RhPd2Be3 (space group No. 164) | r2SCAN | cell volume per atom: 10.9 Å3/atom
Be3ZnTe4 (space group P-43m) | HSE06 | calculated band gap Eg: 2.65 eV